First-principles data

HSE06 hybrid DFT predicts that La on Hg's site in MgHg3Se4 [P-43m] has a (0/+) CTL above the VBM of 0.77 eV and a (0/+) CTL below the CBM of 0.00 eV. HSE06 hybrid DFT gives P<sub>S</sub> in CdGaPS [R3m, no. 160] (remark: further charges may be stable) a (0/+) CTL above the VBM of 0.07 eV, a (0/+) CTL below the CBM of 2.06 eV, a (-/0) CTL above the VBM of 0.52 eV and a (-/0) CTL below the CBM of 1.61 eV.